Computed values

With PET-MAD-S 1.6 (machine-learned potential), we obtain for Al1 Ga1 Hg1 Se4 [I-4] a conventional cell volume of 366.7 Å³ and a number of atoms in the cell of 14.
With r2SCAN+D3(BJ), we obtain for S4 Ti1 Zr1 [P2/m] a conventional cell volume of 125.1 Å³, a number of atoms in the cell of 6 and a volume per atom of 20.85 Å³.
With CHGNet 0.3.0 (machine-learned potential), we obtain for GeSiO4 [Cmmm] a conventional cell volume of 106.3 Å³ and a number of formula units Z of 2.
Calculations on Ba3 Li1 Nb3 O21 Zr5 [Cmc21] with r²SCAN yield a conventional cell volume (132 atoms) of 1865 Å³.